First-principles data

MgNi2Zn3 in P6/mmm (on the lattice of MgPd2Zn3) was studied in PBEsol+DMFT, where its electronic heat capacity coefficient γ equals 7.656 mJ/(mol K²).
Within r²SCAN, smithsonite (zinc carbonate) (ZnCO3) is found to have a vibrational entropy (50 K) of 3.5 J/(mol K), a vibrational entropy (100 K) of 18.0 J/(mol K), a vibrational entropy (200 K) of 51.5 J/(mol K), a vibrational entropy (298 K) of 79.5 J/(mol K), a vibrational entropy (600 K) of 143.0 J/(mol K) and a vibrational entropy (1000 K) of 199.0 J/(mol K). As measured, it has a standard entropy of 82.4 J/(mol K) (smithsonite, 298 K).
Within r2SCAN+rVV10, hexagonal Bi2 Ni1 Y6 in P-62m is found to have an energy above hull of 4 meV/atom, a cohesive energy of 4.63 eV/atom, a states at Fermi level of 0.55 per eV per atom, an unenhanced Sommerfeld coefficient of 11.70 mJ/(mol K²), a density of 6.73 g/cm³ and a formation energy with spin-orbit coupling of -0.608 eV/atom.
cubic Fe1 Ir1 in Pm-3m was studied in r²SCAN, where its energy above hull equals 0.0 meV/atom, its cohesive energy equals 6.09 eV/atom, its states at Fermi level equals 0.24 per eV per atom, its unenhanced Sommerfeld coefficient equals 1.14 mJ/(mol K²), its density equals 15.41 g/cm³ and its formation energy with spin-orbit coupling equals -0.189 eV/atom.
Within r²SCAN, BaPdIn6 in P4/mmm is found to have an energy above hull of 12 meV/atom, a cohesive energy of 3.06 eV/atom, a states at Fermi level of 0.30 per eV per atom, an unenhanced Sommerfeld coefficient of 5.68 mJ/(mol K²) and a density of 7.28 g/cm³.
orthorhombic Al1 O4 Si1 Tl1 in Pnma was studied in r²SCAN, where its vibrational entropy (50 K) equals 30.8 J/(mol K), its vibrational entropy (100 K) equals 63.7 J/(mol K), its vibrational entropy (200 K) equals 116.9 J/(mol K), its vibrational entropy (298 K) equals 160.3 J/(mol K), its vibrational entropy (600 K) equals 256.9 J/(mol K) and its vibrational entropy (1000 K) equals 338.8 J/(mol K).
NiIr3 in Imm2 was studied in r²SCAN, where its energy above hull equals 50 meV/atom, its cohesive energy equals 6.47 eV/atom, its states at Fermi level equals 0.86 per eV per atom, its unenhanced Sommerfeld coefficient equals 8.12 mJ/(mol K²), its density equals 19.47 g/cm³ and its formation energy with spin-orbit coupling equals 0.033 eV/atom.
tetragonal Al4 Ca2 Ga3 Ge1 in P-4m2 was studied in r²SCAN, where its energy above hull equals 94 meV/atom, its cohesive energy equals 3.42 eV/atom, its states at Fermi level equals 0.20 per eV per atom, its unenhanced Sommerfeld coefficient equals 4.8 mJ/(mol K²) and its density equals 3.84 g/cm³.
Within r2SCAN+rVV10, harmonic, pyrite-type MgTe2 in Pa-3 (element: Te) is found to have a ratio of the lowest phonon gap's upper edge to its lower (1 if there is no gap) by r2SCAN of 1.7, a zero-point energy by r2SCAN of 25.0 meV per atom, a vibrational entropy at 298 K by r2SCAN of 119.4 J/(mol K), a mean frequency of Te's vibrations by r2SCAN of 102 cm⁻¹, a mean force constant of Te by r2SCAN of 96 N/m and a root-mean-square displacement of Te along one axis at 0 K by r2SCAN of 0.0401 Å.
rhombohedral ordered Ba0.8Sr0.2 in R-3m was studied in r²SCAN, where its energy above hull equals 1 meV/atom, its cohesive energy equals 2.01 eV/atom, its states at Fermi level equals 0.76 per eV per atom, its unenhanced Sommerfeld coefficient equals 1.78 mJ/(mol K²) and its density equals 3.23 g/cm³.
Within PET-OMAD-S (machine-learned potential), Sc3SnC in Pm-3m is found to have a mean linear thermal expansion coefficient at 300 K of 7.901 10⁻⁶/K, a mean Grüneisen parameter at 300 K of 1.233, a heat capacity at constant pressure at 300 K of 108.35 J/(mol K) and an entropy at 298.15 K of 125.70 J/(mol K).
cubic Cr2 Ni1 Te4 in Fd-3m was studied in r²SCAN, where its energy above hull equals 32 meV/atom, its cohesive energy equals 3.31 eV/atom, its states at Fermi level equals 0.60 per eV per atom, its unenhanced Sommerfeld coefficient equals 9.94 mJ/(mol K²), its density equals 6.56 g/cm³ and its formation energy with spin-orbit coupling equals -0.346 eV/atom.
Within a learned potential, harmonic, at constant volume, without any electrons' part, on a structure that the potential relaxed and DFT didn't, monoclinic copper niobate (CuNb2O6) in P2_1/c (element: Cu) is found to have a harmonic heat capacity at 298 K by a learned potential of 169.2 J/(mol K).
Within r2SCAN+rVV10, amorphous Bi0.63Al0.24Zn0.13O1.435 (remark: a learned potential made the glass) is found to have a vibrational entropy at 300 K of 3.04 k_B per atom and a zero-point energy of 59.4 meV/atom.
Within PBEsol+DMFT, hexagonal Hf3 N6 Ti2 Zr1 in P-6m2 is found to have an electronic heat capacity coefficient γ of 7.36 mJ/(mol K²).
hexagonal C2 Hf4 Sb1 Te1 in P-6m2 was studied in r²SCAN, where its energy above hull equals 39 meV/atom, its cohesive energy equals 6.57 eV/atom, its states at Fermi level equals 0.30 per eV per atom, its unenhanced Sommerfeld coefficient equals 5.68 mJ/(mol K²), its density equals 11.74 g/cm³ and its formation energy with spin-orbit coupling equals -0.879 eV/atom.
hexagonal Al1 Cu3 Nb2 in P6_3/mmc was studied in r²SCAN, where its energy above hull equals 40 meV/atom, its cohesive energy equals 4.84 eV/atom, its states at Fermi level equals 0.81 per eV per atom, its unenhanced Sommerfeld coefficient equals 11.46 mJ/(mol K²) and its density equals 7.94 g/cm³.
amorphous Zr0.57Mg0.29La0.14O1.64 was studied in r2SCAN+rVV10 (remark: a learned potential made the glass), where its vibrational entropy at 300 K equals 2.31 k_B per atom and its zero-point energy equals 66.3 meV/atom.
Within r2SCAN+U, Cu2CoSiO5 in C2/m is found to have a vibrational entropy (50 K) of 10.8 J/(mol K), a vibrational entropy (100 K) of 41.4 J/(mol K), a vibrational entropy (200 K) of 108.9 J/(mol K), a vibrational entropy (298 K) of 167.4 J/(mol K), a vibrational entropy (600 K) of 297.9 J/(mol K) and a vibrational entropy (1000 K) of 405.9 J/(mol K).
tetragonal In1 Rh2 Ti1 in I4/mmm was studied in r²SCAN, where its energy above hull equals 0.0 meV/atom, its cohesive energy equals 5.26 eV/atom, its states at Fermi level equals 0.31 per eV per atom, its unenhanced Sommerfeld coefficient equals 2.96 mJ/(mol K²) and its density equals 9.89 g/cm³.
monoclinic B1 C1 Y1 in C2/m was studied in r²SCAN, where its energy above hull equals 26 meV/atom, its cohesive energy equals 6.56 eV/atom, its states at Fermi level equals 0.21 per eV per atom, its unenhanced Sommerfeld coefficient equals 1.47 mJ/(mol K²) and its density equals 4.39 g/cm³.
Within r²SCAN, tetragonal Al4 Au1 Cu3 La2 in P-4m2 is found to have an energy above hull of 48 meV/atom, a cohesive energy of 4.24 eV/atom, a states at Fermi level of 0.64 per eV per atom, an unenhanced Sommerfeld coefficient of 15.1 mJ/(mol K²), a density of 6.69 g/cm³ and a formation energy with spin-orbit coupling of -0.517 eV/atom.
Within PBEsol+DMFT, monoclinic Fe1 P2 Ru1 in P2_1/m is found to have an electronic heat capacity coefficient γ of 8.412 mJ/(mol K²).
Within PBEsol+DMFT at 600 K with a fixed double counting, tetragonal Rh1 V1 in I4_1/amd (double counting: fixed, bands: pbesol, kelvin: 600) is found to have a magnetic ions' share of the states at the poorer edge of the gap by DMFT, taken as 0 if there is no gap or a wide band sets it of 0.00 % and an electronic heat capacity coefficient by DMFT of 7.4 mJ/(mol K²).